First-principles data

## InSb (100) [F$\bar{4}$3m]/BiF$_3$ (010) [Pnma] stack
r²SCAN+rVV10 results
W$_{sep}$: 0.44 J/m^2
shortest distance across the interface: 2.16 Å
interface dipole barrier: -0.60 eV

## Ru$_4$Si$_3$ (001) [Pnma]/MnIr (112) [P4/mmm] stack
r²SCAN+rVV10 results
W$_{sep}$: 5.75 J/m^2
shortest distance across the interface: 2.42 Å
contact potential difference: 0.368 eV

## GaN (110) [F$\bar{4}$3m]/BeSiN$_2$ (010) [Pna2$_1$] stack
r²SCAN+rVV10 results
W$_{sep}$: 1.83 J/m^2
shortest distance across the interface: 1.80 Å
interface dipole barrier: 0.03 eV

## MoO$_2$ (010) [P2$_1$/c]/Al$_2$O$_3$ (0001) [R$\bar{3}$c] stack
r²SCAN+rVV10 results
remark: this method failed a lab check: work of separation
W$_{sep}$: 0.683 J/m^2

## TiN (100) [Fm$\bar{3}$m]/MgAu (110) [Pm$\bar{3}$m] stack, coincidence cell 2
r²SCAN+rVV10 results
W$_{sep}$: 1.16 J/m^2
shortest distance across the interface: 2.34 Å
contact potential difference: -1.34 eV

## BaO$_2$ (001) [I4/mmm]/MgSiAs$_2$ (001) [I$\bar{4}$2d] stack
r²SCAN+rVV10 results
W$_{sep}$: 0.24 J/m^2
shortest distance across the interface: 2.89 Å
interface dipole barrier: -0.31 eV

## SrSnO$_3$ (001) [Pnma]/InP (110) [F$\bar{4}$3m] stack
r²SCAN+rVV10 results
W$_{sep}$: 1.57 J/m^2
shortest distance across the interface: 1.61 Å
interface dipole barrier: -0.309 eV

## In$_4$Sn$_3$O$_{12}$ (001) [P$\bar{1}$]/Li$_3$Sb (111) [Fm$\bar{3}$m] stack
r²SCAN+rVV10 results
W$_{sep}$: 1.94 J/m^2
shortest distance across the interface: 1.81 Å

## Im-3m V(110) on P63mc PbI2(0001) [4H polytype]
r²SCAN+rVV10 results
remark: this method failed a lab check: work of separation
W$_{sep}$: 1.36 J/m^2

## RuAl (100) [Pm$\bar{3}$m]/Ba$_2$SnO$_4$ (001) [I4/mmm] stack
r²SCAN+rVV10 results
remark: this method failed a lab check: work of separation
W$_{sep}$: 1.38 J/m^2

## Fm-3m PtIn2(111) on P63/mmc GaSe(0001)
r²SCAN+rVV10 results
remark: this method failed a lab check: work of separation
W$_{sep}$: 0.32 J/m^2

## KZnF$_3$ (110) [Pm$\bar{3}$m]/ThO$_2$ (110) [Fm$\bar{3}$m] stack
r²SCAN+rVV10 results
W$_{sep}$: 0.910 J/m^2
shortest distance across the interface: 2.46 Å
interface dipole barrier: 1.59 eV

## ZnSe (100) [F$\bar{4}$3m]/LaN (100) [Fm$\bar{3}$m] stack
r²SCAN+rVV10 results
W$_{sep}$: 1.06 J/m^2
shortest distance across the interface: 1.95 Å
interface dipole barrier: 2.11 eV

## SrF$_2$ (110) [Fm$\bar{3}$m]/CsBr (110) [Pm$\bar{3}$m] stack
r²SCAN+rVV10 results
W$_{sep}$: 0.65 J/m^2
shortest distance across the interface: 3.04 Å
interface dipole barrier: -0.72 eV

## KI (110) [Fm$\bar{3}$m]/As$_2$Te$_3$ (001) [C2/m] stack
r²SCAN+rVV10 results
W$_{sep}$: 0.226 J/m^2
shortest distance across the interface: 3.31 Å
interface dipole barrier: -0.676 eV

## Ru$_5$Si$_3$ (110) [Pbam]/Li$_2$Te (111) [Fm$\bar{3}$m] stack
r²SCAN+rVV10 results
remark: this method failed a lab check: work of separation
W$_{sep}$: 1.35 J/m^2

## TiB (001) [Pnma]/SrCuAs (10$\bar{1}$0) [P6$_3$/mmc] stack
r²SCAN+rVV10 results
remark: this method failed a lab check: work of separation
W$_{sep}$: 2.33 J/m^2

## Mg$_2$Ge (111) [Fm$\bar{3}$m]/ScF$_3$ (110) [Pm$\bar{3}$m] stack
r²SCAN+rVV10 results
W$_{sep}$: 0.88 J/m^2
shortest distance across the interface: 1.97 Å
interface dipole barrier: -2.70 eV

## I4mm BaSrTi2O6(100) [perovskite (110)] on I-42d CuInS2(110)
r²SCAN+rVV10 results
W$_{sep}$: 0.800 J/m^2
shortest distance across the interface: 2.07 Å
interface dipole barrier: -1.25 eV

## P21/m ZrTe3(001) on Fd-3m MgAl2O4(110)
r²SCAN+rVV10 results
remark: this method failed a lab check: work of separation
W$_{sep}$: 0.425 J/m^2

## interface between Li (110) and Ta$_2$C (0001)
r²SCAN+rVV10 results
W$_{sep}$: 2.41 J/m^2
work of adhesion (capped at twice the metal surface energy): 1.10 J/m^2
θ$_c$: 0 deg
interfacial separation: 2.47 Å

## SrO (100) [Fm$\bar{3}$m]/BeTe (100) [F$\bar{4}$3m] stack
r²SCAN+rVV10 results
W$_{sep}$: 1.41 J/m^2
shortest distance across the interface: 1.51 Å
interface dipole barrier: -4.19 eV

## Fm-3m PaAs(100) on I4/mmm BaO2(001)
r²SCAN+rVV10 results
remark: this method failed a lab check: work of separation
W$_{sep}$: 4.49 J/m^2

## Cu (111) [Fm$\bar{3}$m]/CrB (111) [Cmcm] stack
r²SCAN+rVV10 results
W$_{sep}$: 3.44 J/m^2
shortest distance across the interface: 1.97 Å
contact potential difference: -0.175 eV

## Cu(001) on YF3(001) (β-YF3 structure)
r²SCAN+rVV10 results
remark: this method failed a lab check: a work of adhesion's change between two substrates
W$_{sep}$: 0.66 J/m^2
work of adhesion (capped at twice the metal surface energy): 0.66 J/m^2
θ$_c$: 132 deg

## Pm-3n V3Sb(110) on P4/mmm TiAlN2(001) [rock salt (100)]
r²SCAN+rVV10 results
W$_{sep}$: 4.16 J/m^2
shortest distance across the interface: 2.02 Å
contact potential difference: 2.14 eV

## La$_2$SiO$_5$ (10$\bar{1}$) [P2$_1$/c]/TeO$_2$ (100) [P4$_1$2$_1$2] stack
r²SCAN+rVV10 results
W$_{sep}$: 0.77 J/m^2
shortest distance across the interface: 2.13 Å
interface dipole barrier: 0.09 eV

## MgS (100) [Fm$\bar{3}$m]/AlP (100) [F$\bar{4}$3m] stack
r²SCAN+rVV10 results
W$_{sep}$: 0.67 J/m^2
shortest distance across the interface: 2.31 Å
interface dipole barrier: -1.42 eV

## F-43m CdTe(110) on P4mm PbTiO3(100)
r²SCAN+rVV10 results
W$_{sep}$: 0.411 J/m^2
shortest distance across the interface: 2.24 Å
interface dipole barrier: 0.668 eV

## Au (100) [Fm$\bar{3}$m]/SrZrO$_3$ (010) [Pnma] stack
r²SCAN+rVV10 results
remark: this method failed a lab check: work of separation
W$_{sep}$: 1.15 J/m^2

## interface between In (101) and Ta-terminated Ta$_2$B (001)
r²SCAN+rVV10 results
W$_{sep}$: 2.57 J/m^2
work of adhesion (capped at twice the metal surface energy): 1.03 J/m^2
θ$_c$: 0 deg
interfacial separation: 2.42 Å

## BP (111)B [F$\bar{4}$3m]/AlN (0001)A [P6$_3$mc] stack
r²SCAN+rVV10 results
W$_{sep}$: 4.79 J/m^2
shortest distance across the interface: 1.68 Å
interface dipole barrier: 1.35 eV